First-principles data

BaCaSi (space group Pnma), (010) surface, 5.0 Å film
functional: DFT (PBEsol)
remark: doubtful: the pseudopotential, basis or grid may have caused an error
surface ionization energy: 0.5 eV

ThB6 (space group #221)
functional: DFT (r2SCAN)
optical reflectivity R at 450 nm: 29 %
optical reflectivity R at 550 nm: 27 %
optical reflectivity R at 633 nm: 39 %
optical reflectivity R at 650 nm: 41 %

Ca2ZnAsP (space group #36)
functional: DFT (r2SCAN)
electron effective mass: 0.38 m_e

CsScNpS5 (space group #63)
functional: r2SCAN+rVV10
energy above the convex hull: 0.0 meV atom⁻¹
E_coh: 4.93 eV per atom
mass per unit volume: 4.68 g cm⁻³
formation energy with SOC: -1.764 eV per atom